DFT results

| compound | symmetry | theory | result |
|---|---|---|---|
| HgSiTe4Tl2 | I-42m | r2SCAN+rVV10 | volume of the conventional unit cell 502.9 Å³; number of atoms in the cell 16; volume per atom 31.43 Å³ |
| Au2B2CLa | I4/mmm | DFT-r2SCAN | volume of the conventional unit cell (Z = 2) 175.1 Å³ |
| Ba3O6V | Cmc2_1 | DFT-r2SCAN | volume of the conventional unit cell 791.2 Å³; number of atoms in the cell 40 |
| In4AlGa3P8 | P3m1 | DFT-PBEsol | volume of the conventional unit cell 362.7 Å³; number of atoms in the cell 16 |
| Ba3N3Ru | P6_3/m | r2SCAN+rVV10 | volume of the conventional unit cell (Z = 2) 319.2 Å³ |
| CaLaScO4 | Cmc21 | DFT-PBE | volume of the conventional unit cell 402.9 Å³; number of atoms in the cell 28 |
| F2OTi | P4/mmm | DFT-r2SCAN | volume of the conventional unit cell 55.84 Å³; number of formula units Z 1 |
| Al3AuCoHf3Pd | P-6 | BEEF-vdW | volume of the conventional unit cell 155.7 Å³; number of formula units Z 1; volume per atom 17.30 Å³ |